Calculated properties

tetragonal Hf2NiGe2PS (space group #129) by DFT (r2SCAN) → unit cell volume (14 atoms) 222.7 Å³
tetragonal La2NiO4 (space group #139) by DFT-PBEsol → unit cell volume (Z = 2) 194.1 Å³
hexagonal SiO2 (space group #182) by non-SCC DFTB (tight binding) → unit cell volume 176.8 Å³, number of atoms in the cell 12
orthorhombic PtZn3 (space group #59) by DFT (r2SCAN) → unit cell volume 112.2 Å³, number of atoms in the cell 8, volume per atom 14.03 Å³
Mg3HgZnSe5 (space group R3m) by PET-MAD-S 1.6 (machine-learned potential) → unit cell volume (hexagonal axes) 788.6 Å³, number of formula units Z 3
Mg8PdBi2 (space group C2/m) by DFT (r2SCAN) → unit cell volume 537.7 Å³, number of atoms in the cell 22, volume per atom 24.44 Å³
tetragonal MgHgSi2As4 (space group #82) by optPBE-vdW → unit cell volume 397.2 Å³, number of formula units Z 2
monoclinic BeAlSiO4(OH) (space group #14) by DFT (r2SCAN) → unit cell volume (Z = 4) 312.1 Å³
trigonal LiRaLaCl6 (space group #143) by r2SCAN+rVV10 → unit cell volume (9 atoms) 231.1 Å³
Ba3GeO5 (space group I4/mcm) by rigid-ion Morse (force field) → unit cell volume 635.0 Å³, number of atoms in the cell 36
BiBr11 (space group P-1) by r2SCAN+rVV10 → unit cell volume (Z = 1) 430.2 Å³
Ba4PBiO (space group I4mm) by DFT-PBEsol → unit cell volume 472.8 Å³, number of atoms in the cell 14, volume per atom 33.77 Å³